Simulation summary

tetragonal CuBa2HgO4 (P4/mmm)
functional: BLYP
cell volume V (Z = 1): 157.3 Å³

tetragonal CdIrCa2C (P4/mmm)
functional: SOGGA
cell volume V: 99.19 Å³
number of atoms in the cell: 5
volume per atom: 19.84 Å³

ScTaO4 (I41/a)
functional: PBE
cell volume V (Z = 4): 268.3 Å³

rhombohedral AuNiF6 (R-3)
functional: r2SCAN+U
cell volume V (hexagonal axes, 24 atoms): 301.0 Å³
volume per atom: 12.54 Å³

Mg3Rh2NiIn3 (P-62m)
functional: PBEsol
cell volume V: 154.4 Å³
number of formula units Z: 1
volume per atom: 17.15 Å³

tetragonal ZrCdAg2Te4 (I-42m)
functional: PBEsol
cell volume V (Z = 2): 522.1 Å³

monoclinic Zn5SbO7F (Cm)
functional: HSE06
cell volume V: 955.1 Å³
number of formula units Z: 6
volume per atom: 11.37 Å³

Ag3Sc2SnSe6 (C2/m)
functional: r2SCAN
cell volume V: 539.8 Å³
number of atoms in the cell: 24
volume per atom: 22.49 Å³

Ni3AgSn2Sb (Cm)
functional: WC
cell volume V (Z = 2): 239.9 Å³
volume per atom: 17.13 Å³

tetragonal Ni47Ge16Si (I4/mmm)
functional: r2SCAN
cell volume V (Z = 2): 1416 Å³
volume per atom: 11.06 Å³

inverse perovskite SnCa3O
functional: HSE06
cell volume V: 112.5 Å³
number of formula units Z: 1

tetragonal ZnPdPtTi (I-4m2)
functional: optB88-vdW
cell volume V (Z = 2): 120.2 Å³
volume per atom: 15.03 Å³

tetragonal GaIr3V2 (P4/mmm)
functional: LAK
cell volume V: 84.66 Å³
number of formula units Z: 1

SnZnS2 (P4/mmm)
functional: PET-OMAD-S (machine-learned potential)
cell volume V: 78.98 Å³
number of formula units Z: 1

tetragonal Ga2PSb (P-4m2)
functional: r2SCAN
cell volume V (4 atoms): 97.54 Å³

triclinic PdAg24P7Te32 (P1)
functional: r2SCAN+rVV10
cell volume V: 1834 Å³
number of atoms in the cell: 64
volume per atom: 28.65 Å³

trigonal Sr3S2Se (P-3m1)
functional: HSE06
cell volume V (6 atoms): 171.6 Å³

α-GeSe
functional: LDA
cell volume V (8 atoms): 170.9 Å³

rhombohedral Fe3TiO6 (R3)
functional: PBEsol
cell volume V (hexagonal axes, 30 atoms): 289.9 Å³

trigonal PtMnBaO6 (P312)
functional: PBEsol
cell volume V: 126.6 Å³
number of atoms in the cell: 9

ZrRh (Pm-3m)
functional: SCAN
cell volume V: 34.86 Å³
number of atoms in the cell: 2

tetragonal V2O5 (P4/nmm)
functional: r2SCAN+U+rVV10
cell volume V: 173.6 Å³
number of formula units Z: 2

In2NAs (P-4m2)
functional: PET-OMAD-S (machine-learned potential)
cell volume V: 84.89 Å³
number of atoms in the cell: 4
volume per atom: 21.22 Å³

rhombohedral MoCsBr6 (R-3m)
functional: HSE06
cell volume V (hexagonal axes, Z = 3): 919.1 Å³